Task: estimate the r2SCAN result for ThTiO₄ (I4₁/a).
Answer: volume of the conventional unit cell 314.4 Å³ and number of atoms in the cell 24

Q: What does r2SCAN give for HgSi₃₂C₃₂ (P3̄m1)?
A: The volume of the conventional unit cell is 687.1 Å³ and the number of atoms in the cell is 65.

Task: estimate the r2SCAN result for hexagonal WSi2 (P6222).
Answer: volume of the conventional unit cell 119.8 Å³ and number of formula units Z 3

Task: estimate the r2SCAN result for ZrScGa₄ (P6/mmm).
Answer: volume of the conventional unit cell 104.2 Å³ and number of formula units Z 1

Task: estimate the PET-OMAD-S+D3(BJ) (machine-learned potential) result for In₃Ga₂Al₂As₇ (R3m).
Answer: volume of the conventional unit cell (hexagonal axes, 42 atoms) 1021 Å³

Q: What does PBEsol give for Mg₂Hg₂SeTe₃ (Fmm2)?
A: The volume of the conventional unit cell (32 atoms) is 1032 Å³ and the volume per atom is 32.24 Å³.

Q: What does r2SCAN give for LaYAl₂O₆ (R32)?
A: The volume of the conventional unit cell (hexagonal axes, 30 atoms) is 315.8 Å³.

Task: estimate the r2SCAN result for ZrTi₂O (Imma) (remark: doubtful: the cells may differ in a second way, such as a distortion that only some of them made, so their differences needn't come from the stated change).
Answer: volume of the conventional unit cell (16 atoms) 238.6 Å³